Calculated properties

Within r2SCAN meta-GGA, tetragonal Y₄Rh₃Au (space group #123) is found to have a Fermi-level DOS projected onto Y 4d orbitals (per eV per Y atom) of 0.45, a Fermi-level DOS projected onto Rh 4d orbitals (per eV per Rh atom) of 0.58 and a Fermi-level DOS projected onto Au 5d orbitals (per eV per Au atom) of 0.091.
rhombohedral Na₄Mn₃PaSe₈ (space group #166) was studied in r2SCAN meta-GGA, where its Fermi-level DOS projected onto Mn 3d orbitals (per eV per Mn atom) equals 0.24, its Fermi-level DOS projected onto Pa 6d orbitals (per eV per Pa atom) equals 0.083, its Fermi-level DOS projected onto Pa 5f orbitals (per eV per Pa atom) equals 0.14 and its Fermi-level DOS projected onto Se 4p orbitals (per eV per Se atom) equals 0.27.
tetragonal CaPdCuGe₂ (space group #119) was studied in r2SCAN meta-GGA, where its Fermi-level DOS projected onto Ca 3d orbitals (per eV per Ca atom) equals 0.37, its Fermi-level DOS projected onto Pd 4d orbitals (per eV per Pd atom) equals 0.34, its Fermi-level DOS projected onto Cu 3d orbitals (per eV per Cu atom) equals 0.17, its Fermi-level DOS projected onto Ge 4s orbitals (per eV per Ge atom) equals 0.048 and its Fermi-level DOS projected onto Ge 4p orbitals (per eV per Ge atom) equals 0.49.
Within r2SCAN meta-GGA, Heusler Ni₂FeAl is found to have a Fermi-level DOS projected onto Ni 3d orbitals (per eV per Ni atom) of 0.92, a Fermi-level DOS projected onto Fe 3d orbitals (per eV per Fe atom) of 1.33 and a Fermi-level DOS projected onto Al 3p orbitals (per eV per Al atom) of 0.38.